{"formula": "xenon", "sg": "Im-3m, No. 229", "xc": "DFT (r2SCAN)", "remark": "doubtful: it includes the strain energy of another functional's geometry", "E − E_hcp [meV/atom]": 6.84}